First-principles data

When PaIBr6 in C2/m is calculated with r2SCAN+rVV10 shifted to the HSE06 gap, the long-wavelength refractive index is 2.05, the high-frequency dielectric constant is 4.19, the n at 589 nm is 2.20, the Δn (long-wavelength limit) is 0.538, the double refraction for 589 nm light is 0.703 and the lowest photon energy with direct absorption coefficient α_dir ≥ 1 μm⁻¹ is 2.74 eV.
We ran r2SCAN+rVV10 shifted to the HSE06 gap on the rubidium gadolinium cadmium selenide RbGdCdSe3 in Cmcm and found that its long-wavelength refractive index is 2.34, its high-frequency dielectric constant is 5.46, its n at 589 nm is 2.49, its Δn (long-wavelength limit) is 0.120, its double refraction for 589 nm light is 0.155 and its Vd is 10.
When the radium copper oxide RaCu2O4 in I4_1/a is calculated with r2SCAN shifted to the HSE06 gap, the long-wavelength refractive index is 2.59, the high-frequency dielectric constant is 6.71, the n at 589 nm is 3.33, the Δn (long-wavelength limit) is 0.539, the double refraction for 589 nm light is 0.858 and the lowest photon energy with direct absorption coefficient α_dir ≥ 1 μm⁻¹ is 2.15 eV.
When C9H19O4PSi in P21 is calculated with r2SCAN+rVV10 shifted to the HSE06 gap, the long-wavelength refractive index is 1.59, the high-frequency dielectric constant is 2.54, the n at 589 nm is 1.61, the Δn (long-wavelength limit) is 0.119, the double refraction for 589 nm light is 0.132 and the Vd is 48.
When La2CoScO6 in Fm-3m is calculated with r2SCAN+U shifted to the HSE06 gap, the long-wavelength refractive index is 2.22, the high-frequency dielectric constant is 4.95, the n at 589 nm is 2.28, the Vd is 30, the lowest photon energy with direct absorption coefficient α_dir ≥ 1 μm⁻¹ is 4.75 eV and the computed onset energy in excess of the band gap Eg is 0.55 eV.
We ran r2SCAN shifted to the HSE06 gap with spin–orbit coupling on the francium lithium iodide FrLiI2 in P4/nmm and found that its long-wavelength refractive index is 1.84, its high-frequency dielectric constant is 3.40, its n at 589 nm is 1.89, its Δn (long-wavelength limit) is 0.016, its double refraction for 589 nm light is 0.019 and its Vd is 25.
When FrEuPS4 in P2_1/m is calculated with r2SCAN+rVV10 shifted to the HSE06 gap, the long-wavelength refractive index is 2.10, the high-frequency dielectric constant is 4.40, the n at 589 nm is 2.23, the Δn (long-wavelength limit) is 0.067, the double refraction for 589 nm light is 0.132 and the lowest photon energy with direct absorption coefficient α_dir ≥ 1 μm⁻¹ is 2.32 eV.
When RbHC4O4Cl6 in C2/c is calculated with r2SCAN+rVV10 shifted to the HSE06 gap, the long-wavelength refractive index is 1.67, the high-frequency dielectric constant is 2.78, the n at 589 nm is 1.69, the Δn (long-wavelength limit) is 0.120, the double refraction for 589 nm light is 0.129 and the Vd is 51.
We ran r2SCAN+rVV10 shifted to the HSE06 gap on the rubidium cerium thorium selenide Rb3Ce3ThSe8 in R-3m and found that its long-wavelength refractive index is 2.05, its high-frequency dielectric constant is 4.19, its n at 589 nm is 2.11, its Δn (long-wavelength limit) is 0.127, its double refraction for 589 nm light is 0.148 and its Vd is 22.
We ran r2SCAN+rVV10 shifted to the HSE06 gap on KCuBr2F in P2_1/m and found that its long-wavelength refractive index is 1.96, its high-frequency dielectric constant is 3.85, its n at 589 nm is 2.28, its Δn (long-wavelength limit) is 0.305, its double refraction for 589 nm light is 0.823 and its lowest photon energy with direct absorption coefficient α_dir ≥ 1 μm⁻¹ is 2.21 eV.
We ran r2SCAN+rVV10 shifted to the HSE06 gap on the cesium yttrium uranium selenide Cs3Y3USe8 in R-3m and found that its long-wavelength refractive index is 2.14, its high-frequency dielectric constant is 4.57, its n at 589 nm is 2.24, its Δn (long-wavelength limit) is 0.131, its double refraction for 589 nm light is 0.202 and its lowest photon energy with direct absorption coefficient α_dir ≥ 1 μm⁻¹ is 2.43 eV.
We ran r2SCAN+rVV10 shifted to the HSE06 gap on ordered SnTe0.2Se0.8 in I4 and found that its long-wavelength refractive index is 5.80, its high-frequency dielectric constant is 33.7, its n at 589 nm is 5.04, its Δn (long-wavelength limit) is 0.638, its double refraction for 589 nm light is 1.005 and its lowest photon energy with direct absorption coefficient α_dir ≥ 1 μm⁻¹ is 0.57 eV.
We ran r2SCAN shifted to the HSE06 gap on Na4CuPoO6 in C2/c and found that its long-wavelength refractive index is 1.94, its high-frequency dielectric constant is 3.77, its n at 589 nm is 2.03, its Δn (long-wavelength limit) is 0.142, its double refraction for 589 nm light is 0.174 and its lowest photon energy with direct absorption coefficient α_dir ≥ 1 μm⁻¹ is 2.99 eV.
We ran r2SCAN shifted to the HSE06 gap on LiInSeS in I2_12_12_1 and found that its long-wavelength refractive index is 2.25, its high-frequency dielectric constant is 5.06, its n at 589 nm is 2.38, its Δn (long-wavelength limit) is 0.016, its double refraction for 589 nm light is 0.021 and its Vd is 11.
We ran r2SCAN shifted to the HSE06 gap on Tb2ErN3 in P-3m1 and found that its long-wavelength refractive index is 3.11, its high-frequency dielectric constant is 9.69, its n at 589 nm is 2.92, its Δn (long-wavelength limit) is 0.004, its double refraction for 589 nm light is 0.008 and its lowest photon energy with direct absorption coefficient α_dir ≥ 1 μm⁻¹ is 1.25 eV.
When C24H46Cl2P2Pd in P-1 is calculated with r2SCAN+rVV10 shifted to the HSE06 gap, the long-wavelength refractive index is 1.71, the high-frequency dielectric constant is 2.93, the n at 589 nm is 1.74, the Δn (long-wavelength limit) is 0.088, the double refraction for 589 nm light is 0.110 and the Vd is 35.
When CrSbO2F6 in P-1 is calculated with r2SCAN+U+rVV10 shifted to the HSE06 gap, the long-wavelength refractive index is 1.77, the high-frequency dielectric constant is 3.15, the n at 589 nm is 1.82, the Δn (long-wavelength limit) is 0.102, the double refraction for 589 nm light is 0.127 and the Vd is 18.
When (H3O)SbF6 in I213 is calculated with r2SCAN+rVV10 shifted to the HSE06 gap, the long-wavelength refractive index is 1.42, the high-frequency dielectric constant is 2.02, the n at 589 nm is 1.43, the Vd is 90, the lowest photon energy with direct absorption coefficient α_dir ≥ 1 μm⁻¹ is 7.80 eV and the computed onset energy in excess of the band gap Eg is 0.35 eV.
When the potassium neptunium plutonium sulfide K4Np3PuS8 in R-3m is calculated with r2SCAN+rVV10 shifted to the HSE06 gap, the long-wavelength refractive index is 2.45, the high-frequency dielectric constant is 6.00, the n at 589 nm is 2.41, the Δn (long-wavelength limit) is 0.505, the double refraction for 589 nm light is 0.341 and the lowest photon energy with direct absorption coefficient α_dir ≥ 1 μm⁻¹ is 1.44 eV.
We ran r2SCAN+rVV10 shifted to the HSE06 gap on the francium lithium aluminum arsenide Fr2LiAlAs2 in Ibam and found that its long-wavelength refractive index is 2.69, its high-frequency dielectric constant is 7.26, its n at 589 nm is 3.18, its Δn (long-wavelength limit) is 0.125, its double refraction for 589 nm light is 0.248 and its lowest photon energy with direct absorption coefficient α_dir ≥ 1 μm⁻¹ is 1.90 eV.
When the potassium nickel palladium fluoride K2Ni3PdF12 in R-3m is calculated with r2SCAN+U shifted to the HSE06 gap, the long-wavelength refractive index is 1.68, the high-frequency dielectric constant is 2.81, the n at 589 nm is 1.87, the Δn (long-wavelength limit) is 0.087, the double refraction for 589 nm light is 0.193 and the lowest photon energy with direct absorption coefficient α_dir ≥ 1 μm⁻¹ is 2.06 eV.
We ran r2SCAN shifted to the HSE06 gap on SmTbO2Te in I4mm and found that its long-wavelength refractive index is 2.51, its high-frequency dielectric constant is 6.28, its n at 589 nm is 2.68, its Δn (long-wavelength limit) is 0.229, its double refraction for 589 nm light is 0.328 and its lowest photon energy with direct absorption coefficient α_dir ≥ 1 μm⁻¹ is 2.97 eV.
We ran r2SCAN shifted to the HSE06 gap with spin–orbit coupling on CaGa2I8 in C2/m and found that its long-wavelength refractive index is 2.00, its high-frequency dielectric constant is 4.01, its n at 589 nm is 2.09, its Δn (long-wavelength limit) is 0.057, its double refraction for 589 nm light is 0.066 and its Vd is 14.
We ran r2SCAN+U shifted to the HSE06 gap on Sr4CoTaO8 in Cmmm and found that its long-wavelength refractive index is 2.01, its high-frequency dielectric constant is 4.06, its n at 589 nm is 2.06, its Δn (long-wavelength limit) is 0.029, its double refraction for 589 nm light is 0.037 and its Vd is 30.